DFT results

Sn₅Ge₃O₈ (I4mm, tetragonal), in the unit cell of Pb₅Ge₃O₈ | HSE06 | calculated smallest direct gap 1.785 eV | median energy of the optical transitions 5.447 eV
Ba₂ZrPtO₆ (Fm3̄m, cubic) | DD-r2SCANH+SOC | calculated smallest direct gap 3.606 eV